triclinic PbCuAsO₄ (space group P-1)
functional: Boltzmann equation in r2SCAN+U
wave-like tunneling fraction of the lattice thermal conductivity at 300 K from the Boltzmann transport equation with r2SCAN+U: 10.74 %
κ_lat anisotropy ratio (max/min) at 300 K from BTE calculations using r2SCAN with a Hubbard U correction: 2.18
smallest principal value of the lattice thermal conductivity tensor at 300 K from the Boltzmann transport equation with r²SCAN+U: 1.14 W/mK
mean fractional linewidth ⟨Γ/ω⟩ at T = 300 K from the r2SCAN+U phonon Boltzmann equation: 2.89 %
average lattice thermal conductivity at 300 K (r2SCAN+U): 1.67 W/mK

orthorhombic NiPtO₃ (space group Pna2₁)
functional: Boltzmann equation in r2SCAN+U
wave-like tunneling fraction of the lattice thermal conductivity at 300 K from the Boltzmann transport equation with r2SCAN+U: 0.91 %
mean fractional linewidth ⟨Γ/ω⟩ at T = 300 K from the r2SCAN+U phonon Boltzmann equation: 0.76 %